According to SevenNet-l3i5 (machine-learned potential), cubic Hf4Zn3SnO12 in Im-3, no. 204 has a cell volume of 486.7 Å³ and a number of atoms in the cell of 40. According to DFT-r2SCAN, Sn3Zn2SeSTe3 in Cm has a cell volume (Z = 2) of 623.7 Å³.